First-principles data

## defect chalcopyrite CdGa2Se4 (space group I-4)
r²SCAN results
cell volume: 365.5 Å³
number of atoms in the cell: 14

## GaPd₂Y (space group #62)
r²SCAN+D3(BJ)-ATM results
unit-cell volume (16 atoms): 288.3 Å³

## zinc oxide
CHGNet 0.3.0 (machine-learned potential) results
unit cell volume: 49.60 Å³
number of atoms in the cell: 4
volume per atom: 12.40 Å³

## Ag₂AuSn₂ (space group #51)
r²SCAN results
unit cell volume (Z = 2): 220.4 Å³